First-principles data

* InAl3As4 in P-43m: r²SCAN conduction-band Fröhlich electron–phonon coupling constant 0.323, electron polaron binding energy E<sub>p</sub> 13 meV, α<sub>h</sub> 0.340, polaron binding energy E<sub>p</sub> (holes) 14 meV, average LO phonon energy 40 meV
* YVO4 in I41/amd: r²SCAN conduction-band Fröhlich electron–phonon coupling constant 2.66, electron polaron binding energy E<sub>p</sub> 182 meV, effective mass of the electron polaron 2.1 m0, α<sub>h</sub> 5.44, polaron binding energy E<sub>p</sub> (holes) 393 meV, average LO phonon energy 66 meV
* Ag<sub>3</sub>Sn<sub>2</sub>Si<sub>3</sub>P<sub>6</sub> in I-43m, no. 217: r²SCAN conduction-band Fröhlich electron–phonon coupling constant 0.098, electron polaron binding energy E<sub>p</sub> 2.0 meV, effective mass of the electron polaron 0.27 m0, α<sub>h</sub> 0.178, polaron binding energy E<sub>p</sub> (holes) 3.6 meV, hole-polaron mass m<sub>pol</sub> 0.69 m0
* Bi<sub>2</sub>ZnF<sub>8</sub> in C2/m, no. 12: r²SCAN conduction-band Fröhlich electron–phonon coupling constant 6.42, α<sub>h</sub> 6.26, average LO phonon energy 49 meV
* Al2GeO4F2 in Pnma: r²SCAN conduction-band Fröhlich electron–phonon coupling constant 1.84, electron polaron binding energy E<sub>p</sub> 170 meV, effective mass of the electron polaron 0.65 m0, α<sub>h</sub> 4.50, polaron binding energy E<sub>p</sub> (holes) 432 meV, average LO phonon energy 90 meV
* AlSbO<sub>3</sub> in R-3, no. 148: r2SCAN+rVV10 and r2SCAN conduction-band Fröhlich electron–phonon coupling constant 1.92, electron polaron binding energy E<sub>p</sub> 164 meV, effective mass of the electron polaron 1.7 m0, α<sub>h</sub> 1.40, polaron binding energy E<sub>p</sub> (holes) 121 meV, hole-polaron mass m<sub>pol</sub> 0.86 m0
* HfTiO4 in P2/c: r²SCAN conduction-band Fröhlich electron–phonon coupling constant 3.73, electron polaron binding energy E<sub>p</sub> 303 meV, α<sub>h</sub> 2.99, polaron binding energy E<sub>p</sub> (holes) 240 meV, average LO phonon energy 77 meV
* Ba<sub>3</sub>In<sub>2</sub>P<sub>4</sub> in Pnnm, no. 58: r2SCAN+rVV10 and r2SCAN conduction-band Fröhlich electron–phonon coupling constant 0.510, electron polaron binding energy E<sub>p</sub> 16 meV, effective mass of the electron polaron 0.25 m0, α<sub>h</sub> 0.867, polaron binding energy E<sub>p</sub> (holes) 26 meV, hole-polaron mass m<sub>pol</sub> 0.54 m0